Compound  Symmetry  Case  Method  Remark  Result
AgIn$_{3}$La$_{3}$Rh$_{2}$(10$\bar{1}$0) surface  P$\bar{6}$2m  19.6 Å thick layer  r2SCAN+rVV10  -  specific surface energy 1.2 J m-2
Ba$_{4}$PdSn  C2/c  -  r2SCAN  -  magnetic moment per atom 0.1 μB per atom
LaOCl(001) grown on ZnAl$_{2}$O$_{4}$(100)  -  -  r2SCAN+rVV10  -  minimum interfacial distance 2.40 angstrom; interface dipole potential -0.635 eV
Ag$_{2}$CdGeS$_{4}$  Pmn2$_{1}$  -  r2SCAN  signs depend on the cell's orientation  r33 (electronic contribution) -2.80 pm/V; r23 (electronic contribution) 1.01 pm/V; r42 (electronic contribution) 0.98 pm/V; r51 (electronic contribution) 0.09 pm/V; r13 (electronic contribution) 0.09 pm/V
Bi2Fe4O9  Pbam  neutral Bi vacancy, Bi-rich  r2SCAN+U  -  ΔM$_{net}$ 1 μB
FeNi$_{2}$Ti  P4/mmm  -  r2SCAN  -  Bader partial charge averaged over Ti sites 1.37 e; Bader partial charge averaged over Fe sites -0.13 e; Bader partial charge averaged over Ni sites -0.62 e
CoGeTi  P$\bar{6}$2m  [11$\bar{2}$0] axis strained uniaxially by -1.2%  PBEsol+DMFT  -  largest persistent d-electron local moment in the paramagnet 0.274 μB; instantaneous d-shell moment (maximum over sites) 1.613 μB; effective mass enhancement 1.408
Ba3RuO6  P21/c  -  r2SCAN  -  rigidity modulus 19.3 GPa; elastic modulus 54.2 GPa; negative ratio of transverse to axial strain 0.41; crystallographic density D$_{x}$ 6.06 g/cm³; inverse volume compressibility 95.2 GPa; universal anisotropy index A^U 8.7
BaCu$_{2}$Ge$_{3}$O$_{9}$·H$_{2}$O  Cmcm  -  HSE06  -  calculated lowest direct bandgap 3.78 eV
As$_{2}$Cu$_{2}$Se$_{5}$  C2/m  -  r2SCAN+rVV10  -  vibrational free energy F$_{vib}$ at T = 50 K 24 meV per atom; vibrational free energy F$_{vib}$ at T = 100 K 17 meV per atom; vibrational free energy F$_{vib}$ at T = 200 K -8 meV per atom; vibrational free energy F$_{vib}$ at T = 298 K -46 meV per atom; vibrational free energy F$_{vib}$ at T = 600 K -203 meV per atom; vibrational free energy F$_{vib}$ at T = 1000 K -471 meV per atom
CP$_{2}$V$_{5}$  Pbam  -  r2SCAN  -  distance between the nearest vanadium and carbon atoms 1.98 angstrom; distance between the nearest vanadium and phosphorus atoms 2.33 angstrom
Ca$_{3}$FeN$_{3}$  P6$_{3}$/m  -  r2SCAN  -  rms displacement of Ca along c at 298 K 0.078 angstrom; u$_{rms}$ of Ca perpendicular to c at 298 K 0.086 angstrom; rms displacement of Fe along c at 298 K 0.075 angstrom; u$_{rms}$ of Fe perpendicular to c at 298 K 0.067 angstrom; rms displacement of N along c at 298 K 0.085 angstrom; u$_{rms}$ of N perpendicular to c at 298 K 0.087 angstrom
Mg4Te3Se  R3m  at 300 K  r2SCAN+rVV10  -  cutoff frequency for 50% of the phonon heat transport in 100 nm grains 52 cm-1; cutoff frequency for 90% of the phonon heat transport in 100 nm grains 93 cm-1
SnTe2  R-3m  -  HSE06  -  calculated E$_{g}$^SOC 0.00 eV
Cr2Co  Fd-3m  -0.5% biaxial strain in the (111) plane  HSE06  -  lowest optical-branch frequency at the BZ center (negative for an imaginary mode) -275.4 cm-1
Ca2MnP2  Ibam  -  r2SCAN  -  V/N 22 Å³/atom
F$_{5}$NiSc  C2/c  -  HSE03  not the ground state  calculated largest energy gap near the Fermi level 5.717 eV; calculated HOMO-LUMO gap 5.717 eV; largest local spin magnetic moment μ$_{spin}$ 1.800 μB
C$_{2}$TaZr  R$\bar{3}$m  -  Meep, on r2SCAN  -  wire-grid PER at 248 nm 37.9 dB; WGP transmittance at 248 nm 43 %
KO$_{6}$Os$_{2}$  P$\bar{1}$  -  r2SCAN  -  C$_{44}$ 57.1 GPa; C$_{55}$ 51.6 GPa; C$_{66}$ 75.8 GPa; C$_{14}$ -9.6 GPa; C$_{15}$ -23.2 GPa; C$_{16}$ 19.5 GPa
α-silver gallate  R$\bar{3}$m  -  PBE+D3  -  ΔE$_{f}$ -1.3 eV per atom
Cr$_{2}$In$_{2}$MnS$_{6}$  C2/m  -  r2SCAN  -  distance between the nearest chromium and sulfur atoms 2.44 angstrom; distance between the nearest manganese and sulfur atoms 2.52 angstrom; distance between the nearest indium and sulfur atoms 2.68 angstrom
LaRu4Sb12  Im-3  (110) surface, ending in half a plane of Sb over Ru2Sb2  r2SCAN  -  work function Φ 4.6 eV
C$_{2}$H$_{7}$N$_{3}$O$_{2}$  P$\bar{1}$  P = 1 GPa  HSE06+D3(BJ)  -  calculated direct gap E$_{g}$,dir 5.196 eV; reciprocal of the direction-averaged inverse hole effective mass 3.269 m_e
ordered Rb$_{2}$Se$_{0.8}$S$_{0.2}$  I4/m  -  r2SCAN+rVV10  -  principal component of the electric field gradient at the selenium site 0.195 ×10²¹ V/m²; asymmetry parameter η of the Se EFG tensor 0.88; principal component of the electric field gradient at the sulfur site 0.018 ×10²¹ V/m²; asymmetry parameter η of the S EFG tensor 0.00; absolute value of the nuclear quadrupole coupling constant of sulfur 0.030 MHz; highest pure quadrupole resonance frequency of sulfur 0.015 MHz
In$_{2}$Li$_{2}$Se$_{6}$Si  Cc  Sm incorporated on the In sublattice, at (0.34, 0.07, 0.01), Wyckoff 4a  r2SCAN+rVV10 with HSE06 band edges  4f levels left out  ε(+/0) − E$_{v}$ 0.25 eV; donor ionization energy (+/0) 2.20 eV
Ca$_{2}$Si (dicalcium silicide)  P6$_{3}$/mmc  -  r2SCAN  -  real part of the relative permittivity at 633 nm 16; ε$_{2}$ at 633 nm 20
N$_{2}$Zr$_{3}$  R$\bar{3}$c  dilute Ni solute  r2SCAN  -  enthalpy of solution of Ni 1.11 eV; enthalpy of solution of Ni at saturation 1.98 eV; volume change per Ni solute atom 13.0 Å3
GaMnPd$_{2}$  Fm$\bar{3}$m  -  WC  -  electronic density of states near the Fermi level (within about 0.2 eV) 0.492 states/eV per atom; ⟨v$_{F}$⟩ 6.347 10⁵ m/s; electron spin polarization in an energy window around E$_{F}$ -19.83 %; largest local spin magnetic moment μ$_{spin}$ 3.752 μB
Mn$_{3}$Rb$_{2}$Se$_{4}$  Ibam  T = 300 K  r2SCAN+rVV10  -  a-axis lattice thermal conductivity of a single 100 nm grain 1.4 W m⁻¹ K⁻¹; phonon thermal conductivity in the b direction inside one 100 nm grain 1.3 W m⁻¹ K⁻¹; κ$_{L}$ along c in a single 100 nm grain 0.82 W m⁻¹ K⁻¹
S$_{4}$Sc$_{8}$Se$_{3}$  C2/m  -  r2SCAN  -  interband contribution to ε$_{2}$ at 3 eV 3.3; interband contribution to ε$_{2}$ at 5 eV 5.3
Mg3Cd2Zn2O7  Cm  neutral Zn vacancy (site 1 of 2), 42-atom cell  LDA  -  net spin magnetization integrated over the cell 1.993 μB; largest local spin magnetic moment μ$_{spin}$ 0.376 μB
AgAl$_{5}$  Pmmm  -  HSE06  doubtful  electronic density of states near the Fermi level (within about 0.2 eV) 0.302 states/eV per atom